Simulation summary

| crystal | space group | functional | result |
|---|---|---|---|
| VFeBi | #216 | DFT (PBEsol) | directional harmonic mean hole mass ⟨1/m_h*⟩⁻¹ 1.081 mₑ; G_H 29.60 GPa; modulus of elasticity (Hill average) 83.54 GPa; elastic stiffness c11 266.2 GPa; elastic stiffness c12 102.3 GPa |
| ZrW2N3 | #12 | DFT (PBE) | volumetric mass density 12.76 g/cm3; average nearest-neighbor distance 2.148 angstrom; a 13.48 angstrom; lattice parameter b 3.394 angstrom; lattice constant c 5.822 angstrom; cell angle beta (conventional cell) 101.8 degrees |